Simulation summary

compound & symmetry & system & method & remark & result \\
\hline
Sr2ScSbO6 & C2/m, #12 & - & HSE06 & - & calculated largest energy gap near the Fermi level 5.682 eV; calculated E_LUMO − E_HOMO 5.682 eV \\
Cs3Al2H3F6 & P6_3/mmc, #194 & (0001) slab & r2SCAN+rVV10 & - & surface electron affinity at the semilocal level 0.39 eV; surface ionisation potential from a semi-local functional 5.82 eV \\
NaO2 & Pnnm & - & r2SCAN & - & magnetic moment 0.0 μB/atom \\
LiGaMo2O8 & P-1, #2 & electrons in the conduction band & HSE06 with spin–orbit coupling & The electrons are so heavy that they may hop rather than move in bands, which the calculation assumes & thermopower S with 1e+18 carriers/cm³ at 600 K -783 μV/K; thermopower S with 1e+19 carriers/cm³ at 600 K -584 μV/K; thermopower S with 1e+20 carriers/cm³ at 600 K -386 μV/K; thermopower S with 1e+21 carriers/cm³ at 600 K -183 μV/K \\
LaY(AsO4)2 & I-4, #82 & (112) slab, O-terminated, with 2 O beneath, from the bulk band edges & HSE06 & - & E_vac − E_VBM 8.5 eV \\
MgLa4Ag2Zn & R-3m, #166 & - & PBEsol & without LO-TO splitting & ω_max(Γ) 197 1/cm \\
CsSn & I4_1/acd, #142 & - & r2SCAN & - & elastic shear modulus 6.8 GPa; modulus of elasticity in tension 17.1 GPa; Poisson ratio (ν) 0.26; crystallographic density D_x 4.44 g/cm³; modulus of hydrostatic compression 11.9 GPa; universal anisotropy index A^U 0.18 \\
RbP3O8 & P-3, #147 & - & r2SCAN with spin–orbit coupling & - & valence-band spin splitting 0.00 meV; k-linear spin-splitting coefficient of the valence band 0.00 eV Å; conduction-band spin splitting 0.00 meV; conduction-band spin-splitting coefficient α 0.00 eV Å \\
Cs2Li2HfTe4 & C222, #21 & - & r2SCAN+rVV10 & - & Cs 5p orbital occupancy per atom 6.0; occupied Cs 5p band centre relative to the VBM -8.49 eV; Hf 5d orbital occupancy per atom 2.9; Te 5s orbital occupancy per atom 1.8; occupied Te 5s band centre relative to the VBM -10.14 eV; Te 5p orbital occupancy per atom 4.9 \\
Ti5MoIr6 & Immm, #71 & - & r2SCAN & - & electronic density of states N(E_F) with SO coupling 0.42 per eV per atom \\
pyrochlore Dy2Ge2O7 & - & - & r2SCAN & 4f levels left out & calculated direct band gap 4.28 eV; calculated band gap including spin-orbit coupling 4.07 eV \\
Ti6HfNb2In3 & Cmmm, #65 & biaxially strained by -1.2% in the (001) plane & PET-OMat-S (machine-learned potential) & - & lowest Γ-point phonon frequency excluding acoustic modes (imaginary reported as negative) 55.72 1/cm \\